r2SCAN meta-GGA predicts that Mn₃B₂TiO₈ (#26) (remark: another spin order may be lower) has a magnetic moment of 5.00 μB/formula unit.
r²SCAN+D3(BJ) gives VPt₃Se₆Te₂ (#156) (remark: another spin order may be lower) a net magnetic moment per f.u. of 1.56 μB.